DFT-PBE predicts that orthorhombic O5TiW in Pmn2_1 has a unit cell volume (14 atoms) of 189.7 Å³.
DFT-r2SCAN gives tetragonal NbSTa in P4/nmm a unit cell volume of 103.8 Å³ and a number of formula units Z of 2.
DFT-r2SCAN gives tetragonal ordered PbSn0.5Si0.5P2 in I-4 a unit cell volume (16 atoms) of 400.4 Å³ and a volume per atom of 25.02 Å³.
r2SCAN+D4 gives orthorhombic ordered Al0.5Ga0.5P0.25As0.25Sb0.5 in Amm2 a unit cell volume of 398.5 Å³ and a number of atoms in the cell of 16.